We ran r²SCAN on N12P6SeZn4 (100) (space group I-43m) (terminated by a half-occupied layer of P, with 2 Zn beneath) and found that its outer atoms move out from slab middle (P) is 0.16 Å.
We ran r2SCAN+U on CuO15V6 (space group P1) and found that its other spins edge below the valence band top is 0.09 eV and its other spins edge above the conduction band bottom is 0.02 eV.
We ran r²SCAN on the 193Ir Mössbauer spectrum of GaIr4Nb3 (space group P4/mmm) and found that its mean isomer shift against Ir metal is 0.67 mm/s.
When Br8Hg2KPd (space group P-1) is calculated with r2SCAN+rVV10, the electron mass (along [110]) is 0.62 m_e, the electron mass (at 3° from [1−10]) is 5.2 m_e and the electron mass (at 2° from the normal to the ab plane) is 11 m_e.
When AsBePSn (space group I212121) (at a temperature of 300 K) is calculated with r²SCAN, the median free path (heat carriers) is 350 nm, the median speed (heat carriers) is 2.7 km/s and the median lifetime (heat carriers) is 110 ps.
When YInCl6 (space group C2) is calculated with rev-vdW-DF2, the median energy of the optical transitions is 8.172 eV.
We ran r²SCAN on CoCu2In3 (space group P-3m1) and found that its bulk modulus is 115 GPa.
We ran r2SCAN+U on FeGe(BO3)2 (space group P-1) and found that its elastic constant (C24) is 26.4 GPa, its elastic constant (C25) is -12.8 GPa, its elastic constant (C26) is 12.2 GPa, its elastic constant (C34) is -3.8 GPa, its elastic constant (C35) is -3.1 GPa and its elastic constant (C36) is 1.9 GPa.
When MnWB (space group P4/mbm) (on the lattice of MoWB) is calculated with GGA-PBEsol, the net moment is 0.5 μB per atom.
We ran r2SCAN+rVV10 on I6Li3Sc (space group C2) and found that its hole mass (along b) is 1.2 m_e, its hole mass (at 7° from a) is 1.3 m_e and its hole mass (at 7° from the normal to the ab plane) is 1.6 m_e.
When Ba3O6V (space group Cmc21) is calculated with r2SCAN+U, the shear modulus is 19 GPa and the Young's modulus is 50 GPa.
When hexagonal close-packed aluminum ([1-100]–[0001] shear strain: +1.2%) is calculated with EAM (force field) (remark: without LO-TO splitting), the top optical phonon is 290 cm⁻¹.